PBEsol+DMFT run on CaPdAs (Amm2) finished: electronic specific-heat coefficient γ = 3.105 mJ/(mol K²)
r²SCAN run on Rh₅MnSc₆ (Immm, #71) finished: E_hull = 31 meV per atom, atomisation energy per atom = 5.43 eV per atom, DOS at the Fermi level = 0.38 per eV per atom, unrenormalized Sommerfeld coefficient γ_0 = 10.8 mJ/(mol K²), mass per unit volume = 6.83 g/cm³
r2SCAN+rVV10 run on Ba2SrSb2 (P4/mbm) finished: E_hull = 98 meV per atom, atomisation energy per atom = 3.58 eV per atom, DOS at the Fermi level = 0.08 per eV per atom, unrenormalized Sommerfeld coefficient γ_0 = 0.90 mJ/(mol K²), mass per unit volume = 5.05 g/cm³, energy of formation including the spin-orbit interaction = -1.192 eV per atom
r2SCAN+rVV10 run on SbTeSe₃ (P2₁/m, #11) finished: E_hull = 116 meV per atom, atomisation energy per atom = 2.72 eV per atom, DOS at the Fermi level = 0.08 per eV per atom, unrenormalized Sommerfeld coefficient γ_0 = 0.95 mJ/(mol K²), mass per unit volume = 5.09 g/cm³, energy of formation including the spin-orbit interaction = -0.031 eV per atom
r2SCAN+rVV10 run on amorphous germanium-tellurium-selenium (48 at.% Ge, 29 at.% Te and 23 at.% Se) (remark: a learned potential made the glass) finished: lattice vibrational entropy at room temperature = 5.23 k_B per atom, ZPE = 22.9 meV per atom
r²SCAN run on Sn₄Au₂Ba (P4₂/mnm, #136) finished: E_hull = 116 meV per atom, atomisation energy per atom = 3.47 eV per atom, DOS at the Fermi level = 0.48 per eV per atom, unrenormalized Sommerfeld coefficient γ_0 = 7.84 mJ/(mol K²), mass per unit volume = 9.00 g/cm³, energy of formation including the spin-orbit interaction = -0.344 eV per atom
a learned potential, harmonic, on a structure that the potential relaxed and DFT didn't run on SnCo₃Ge₂ (P6/mmm, #191) finished: first phononic band gap edge ratio from a machine-learned interatomic potential (upper/lower, 1 when there is no gap) = 1, MLIP zero-point energy E_ZPE = 35.1 meV per atom, MLIP vibrational entropy S_vib at 298 K = 183.0 J/(mol K)
PBEsol+DMFT run on TiWN (P2/m, #10) finished: electronic specific-heat coefficient γ = 4.098 mJ/(mol K²)
PBEsol+DMFT run on Ti₂SnO (Cmmm, #65) finished: electronic specific-heat coefficient γ = 4.204 mJ/(mol K²)
r²SCAN run on Ga₂Co₂Mg (P4/mbm, #127) finished: E_hull = 97 meV per atom, atomisation energy per atom = 3.47 eV per atom, DOS at the Fermi level = 0.31 per eV per atom, unrenormalized Sommerfeld coefficient γ_0 = 3.70 mJ/(mol K²), mass per unit volume = 6.90 g/cm³
r²SCAN run on SnPt₇Si₂ (I4/mmm, #139) finished: E_hull = 5 meV per atom, atomisation energy per atom = 5.86 eV per atom, DOS at the Fermi level = 0.33 per eV per atom, unrenormalized Sommerfeld coefficient γ_0 = 7.7 mJ/(mol K²), mass per unit volume = 16.21 g/cm³, energy of formation including the spin-orbit interaction = -0.582 eV per atom
r2SCAN+U run on Ti₄CaO₈ (P-1, #2) finished: C_V at 50 K = 25 J/(mol K), C_V at 100 K = 81 J/(mol K), C_V at 200 K = 186 J/(mol K), C_V at 298 K = 243 J/(mol K), C_V at 600 K = 299 J/(mol K), C_V at 1000 K = 315 J/(mol K)
r²SCAN run on SnTiGeO₆ (P-31c, #163) finished: C_V at 50 K = 13.5 J/(mol K), C_V at 100 K = 49.5 J/(mol K), C_V at 200 K = 118.8 J/(mol K), C_V at 298 K = 161.1 J/(mol K), C_V at 600 K = 204.3 J/(mol K), C_V at 1000 K = 216.9 J/(mol K)
r2SCAN+rVV10 run on Fr₆I₂Cl₃ (C2/m, #12) finished: E_hull = 76 meV per atom, DOS at the Fermi level = 0.13 per eV per atom, unrenormalized Sommerfeld coefficient γ_0 = 3.4 mJ/(mol K²), mass per unit volume = 4.65 g/cm³, energy of formation including the spin-orbit interaction = -1.792 eV per atom
r²SCAN run on Al₃PtPd₂ (P4/mmm, #123) finished: E_hull = 71 meV per atom, atomisation energy per atom = 5.04 eV per atom, DOS at the Fermi level = 0.30 per eV per atom, unrenormalized Sommerfeld coefficient γ_0 = 4.20 mJ/(mol K²), mass per unit volume = 9.47 g/cm³, energy of formation including the spin-orbit interaction = -0.914 eV per atom
r²SCAN run on LaCrRuP2 (I-4m2) finished: E_hull = 57 meV per atom, atomisation energy per atom = 5.14 eV per atom, DOS at the Fermi level = 0.35 per eV per atom, unrenormalized Sommerfeld coefficient γ_0 = 4.10 mJ/(mol K²), mass per unit volume = 6.62 g/cm³